* Na5Er4Si4O16F (I-4): DFT (r2SCAN) Miller coefficient 0.010 pm/V